Calculated properties

1. Fr2TlCuBr6 in Fm-3m: r²SCAN+rVV10 mean atomic volume 32.1 Å3/atom